Calculated properties

r2SCAN meta-GGA predicts that O₆Ta₂Ti in No. 136 has a magnetic moment per formula unit of 0.00 μB.
r2SCAN meta-GGA predicts that TeSe2 in P-1 has a magnetic moment of 0.00 μB/formula unit.
DFT (PBE) predicts that Ge₇Ir₆Zr₄ in No. 229 has a magnetic moment of 0.00 μB per formula unit.
DFT (PBEsol) gives C₆Hf₅O₂Ta₂ in No. 164 a total magnetic moment of 0.00 μB/formula unit.
r2SCAN meta-GGA gives RhSnZr in No. 8 a total spin moment per formula unit of 0.00 μB.
r2SCAN meta-GGA gives LiNi₁₆Si₂₄Te₈ in No. 166 a total magnetic moment per formula unit of 0.00 μB.
DFT (PBEsol) predicts that Ru3Co3Ni2 in Immm (remark: another spin order may be lower) has a net magnetic moment of 3.36 μB per formula unit.
r²SCAN+U gives MnO₃Po in No. 148 a magnetic moment of 0.00 μB per formula unit.
r²SCAN+rVV10 gives Cl₃OTa in No. 136 a magnetic moment of 0.00 μB/formula unit.
r2SCAN meta-GGA gives Co2Ag2Cu3 in I4mm (remark: another spin order may be lower) a net moment of 3.65 μB/formula unit.
r2SCAN meta-GGA predicts that In₂MgO₅Sr in No. 58 has a net magnetic moment of 0.00 μB per formula unit.
r2SCAN meta-GGA predicts that InPtTh in No. 62 has a net magnetisation per formula unit of 0.00 μ_B.
PBEsol+SOC predicts that CoCu₂IrNi₂ in No. 12 (remark: another spin order may be lower) has a magnetic moment per formula unit of 2.74 μB.
DFT (PBEsol) gives Cd₄Zr₅ in No. 123 a magnetic moment per formula unit of 0.00 μB.
HISS predicts that Ag₂AlEu₂ in No. 71 (remark: another spin order may be lower) has a net magnetic moment of 14.39 μB/formula unit.
r2SCAN meta-GGA gives B₅CoTaV in No. 63 a total magnetic moment of 0.00 μB/formula unit.
HSEsol predicts that GeMnNi₄ in No. 12 (remark: other calculations of this phase find no net moment) has a magnetic moment of 6.19 μB/formula unit.
DFT-LDA gives AlBi₄CaMn₂ in No. 25 a total spin moment of 0.00 μB per formula unit.
HSEsol predicts that Ag₁₄Ga₇In₆IrO₂₈ in No. 147 has a net moment per formula unit of 0.00 μB.
r²SCAN+rVV10 gives trirutile zinc antimonate a total spin moment of 0.00 μB per formula unit.
r2SCAN meta-GGA gives CaCdO₈W₂ in No. 82 a total magnetic moment of 0.00 μB per formula unit.
r²SCAN+rVV10 predicts that Ag₈CrS₈Sb₇ in No. 1 (remark: the magnetic order is undecided) has a net moment per formula unit of 2.98 μB.
r2SCAN meta-GGA gives NiS₈Ta₄ in No. 194 a magnetic moment per formula unit of 1.78 μB.
r2SCAN meta-GGA gives PdZn5 in P-62m a total magnetic moment of 0.00 μB per formula unit.
r²SCAN+U+rVV10 predicts that Cl₈FeTl₅ in No. 216 has a total spin moment of 0.00 μB/formula unit.
r2SCAN meta-GGA predicts that Al₂S₂Se in No. 9 has a magnetic moment of 0.00 μB/formula unit.
r2SCAN meta-GGA gives Ba₂Co₂Ge₂N in No. 2 a total magnetic moment of 0.00 μB per formula unit.
r²SCAN+U predicts that FrFePO₄·6H₂O in No. 44 has a net moment of 4.0 μB/formula unit.
r²SCAN+rVV10 gives Al₂Mg₂S₃Te₂ in No. 44 a total spin moment per formula unit of 0.00 μB.
r2SCAN meta-GGA gives MgSO4 in I41/a a magnetic moment per formula unit of 0.00 μB.
DFT (PBEsol) gives Mg2Co10As3P in C2 (remark: another spin order may be lower) a magnetic moment of 4.24 μB per formula unit.
DFT (PBEsol) predicts that Au₂Si in No. 225 has a total magnetic moment per formula unit of 0.00 μB.